Computed values

[r2SCAN] orthorhombic La3In5 (Cmcm, #63), indium–lanthanum anti-site defect pair, charge: 0: energy to exchange two nearby atoms = 1.43 eV
[r2SCAN] tetragonal YSi3 (I4/mmm, #139), silicon–yttrium anti-site defect pair, charge: 0 (remark: ends as another defect, in which an exchanged atom lies far from the site that it was given): energy to exchange two nearby atoms = 2.47 eV
[r2SCAN] tetragonal SrAl4 (I4/mmm, #139), aluminum–strontium anti-site defect pair, charge: 0: energy to exchange two nearby atoms = 3.82 eV
[r2SCAN] monoclinic AgInW2O8 (P2/c, #13), silver–indium anti-site defect pair, charge: 0: energy to exchange two nearby atoms = 0.95 eV
[r2SCAN] cubic Si(CN2)2 (Pn-3m, #224), carbon–nitrogen anti-site defect pair, charge: 0: energy to exchange two nearby atoms = 2.87 eV
[r2SCAN+U] trirutile-type NiSb2O6, nickel–antimony anti-site defect pair, charge: 0: energy to exchange two nearby atoms = 2.45 eV
[r2SCAN] orthorhombic Y2Ge5 (Pmmn, #59), germanium–yttrium anti-site defect pair, charge: 0: energy to exchange two nearby atoms = 2.28 eV
[r2SCAN+U] Ca3Fe2O7 (Cmc21), Ca and Fe on each other's sites, charge: 0: energy to exchange two nearby atoms = 2.46 eV
[r2SCAN] tetragonal LaAl4 (I4/mmm, #139), aluminum–lanthanum anti-site defect pair, charge: 0: energy to exchange two nearby atoms = 3.06 eV
[r2SCAN] η-MgZn2, magnesium–zinc anti-site defect pair, charge: 0: energy to exchange two nearby atoms = 1.13 eV
[r2SCAN] trigonal BaSn2 (P-3m1, #164), barium–tin anti-site defect pair, charge: 0 (remark: ends as another defect, in which an exchanged atom lies far from the site that it was given): energy to exchange two nearby atoms = 2.88 eV
[r2SCAN] orthorhombic FeCo7 (Fmmm, #69), cobalt–iron anti-site defect pair, charge: 0: energy to exchange two nearby atoms = -0.03 eV